First-principles data

crystal; symmetry; case; method; remark; result
Sr2Cu3Ga2; C2/m; -; r2SCAN; -; "plasma frequency 3.92 eV; RMS Fermi velocity 5.00 ×10⁵ m/s; resistivity–mean free path product (ρλ) 18.6 ×10⁻¹⁶ Ω m²; minimum unscreened plasma frequency 2.35 eV; maximum plasma frequency 5.43 eV; resistivity–mean free path product along the best axis 11.0 ×10⁻¹⁶ Ω m²"
MgBaSi; P4/nmm; -; r2SCAN; -; D(E) averaged from about 0.2 eV below to about 0.2 eV above EF 0.091 states/eV per atom
CrNaK2O4; I-4; -; r²SCAN+U; -; average spin moment per Cr atom including induced moments 1 Bohr magnetons
Zn2SiS4; I-4; -; r2SCAN; -; average volume per atom 20 A^3/atom
NbTaAl2O8; Cm; v_{O}^{×} (site 2 of 8), 36-atom cell, from the pure elements; r²SCAN+rVV10; doubtful: it includes the strain energy of another functional's geometry; energy of formation 6.5 eV
SnPtS4; R-3m; -; r²SCAN+rVV10; -; E_f -0.5 eV/atom
Mg4ZrN4; P-1; Ce on Zr's site, in the growth that favours it most; r²SCAN with HSE06 band edges; -; "defect formation energy ΔHD,q (q = +3, EF = EV) -0.94 eV; defect formation energy ΔHD,q (q = +1, EF = EV) -0.47 eV; defect formation energy ΔHD,q (q = 0, EF = EV) 0.30 eV; defect formation energy ΔHD,q (q = -1, EF = EV) 2.99 eV"
S; P3221; at 1 GPa; rev-vdW-DF2; -; directional harmonic mean hole mass ⟨1/mh*⟩⁻¹ 1.428 m₀
BaMgGeS4; P21/m; -; r²SCAN+rVV10; -; "nearest-neighbour bond length d(Ge–S) 2.17 Å; nearest-neighbour bond length d(Mg–S) 2.45 Å; nearest-neighbour bond length d(Ba–S) 3.18 Å"
Ga5W2; P4/mbm; -; r2SCAN; -; "modulus of rigidity 75.5 GPa; Young's modulus 195 GPa; Poisson's ratio σ 0.29; ρ 10.7 g cm⁻³; hydrostatic bulk modulus 156 GPa; universal anisotropy 0.91"
Al2ScY; P4/mmm; -; r2SCAN; -; "plasma frequency 3.65 eV; RMS Fermi velocity 5.53 ×10⁵ m/s; resistivity–mean free path product (ρλ) 21.1 ×10⁻¹⁶ Ω m²; minimum unscreened plasma frequency 3.63 eV; maximum plasma frequency 3.68 eV; resistivity–mean free path product along the best axis 19.8 ×10⁻¹⁶ Ω m²"
SrMg2P2; P-3m1; (11-20) surface, 6.4 Å film; HSE06; -; specific surface energy 1.0 J/m^2
α-quartz SiO2; P3221; (v_{O} + Zr_{Si}) complex; HSE06; -; "E(0/-1) - E_VBM 6.76 eV; E_CBM - E(0/-1) 1.02 eV"
Ba3NbP4; Pnma; -; r²SCAN+rVV10; -; "plasma frequency 1.30 eV; RMS Fermi velocity 3.99 ×10⁵ m/s; resistivity–mean free path product (ρλ) 124 ×10⁻¹⁶ Ω m²; minimum unscreened plasma frequency 0.17 eV; maximum plasma frequency 2.24 eV; resistivity–mean free path product along the best axis 42.2 ×10⁻¹⁶ Ω m²"
YCoGa; Pnma; -; r2SCAN; -; "elastic stiffness constant C44 52.0 GPa; elastic stiffness constant C55 50.9 GPa; elastic stiffness constant C66 51.3 GPa"
Sn2ZnBaF8; P-1; -; r²SCAN+rVV10; -; "modulus of rigidity 12.5 GPa; Young's modulus 33.3 GPa; Poisson's ratio σ 0.34; ρ 5.35 g cm⁻³; hydrostatic bulk modulus 33.3 GPa; universal anisotropy 5.5"